r²SCAN+rVV10 gives In2BiPo2 in P-3m1 a unit cell volume (Z = 2) of 382.0 Å³.

GGA-PBEsol gives Sc2InN3 in C2/m a unit cell volume (24 atoms) of 278.4 Å³.